When KGaGeAs2 (P63mc) is calculated with r2SCAN, the conventional cell volume (Z = 2) is 253.5 Å³.
We ran r²SCAN+rVV10 on CuBrCl5 (P-1) and found that its unit cell volume (Z = 2) is 386.0 Å³ and its volume per atom is 27.57 Å³.
When orthorhombic Si<sub>2</sub>CSn (Fmm2) is calculated with PBE, the unit-cell volume is 304.3 Å³ and the number of formula units Z is 4.
We ran PET-OMat-S (machine-learned potential) on ReAuGa2 (Pmma) and found that its cell volume V (8 atoms) is 132.1 Å³.